Compound; Space group; Functional; Unit cell volume (Z = 2) [Å³]
ZrPt2Cu; Pmmn; r2SCAN; 125.7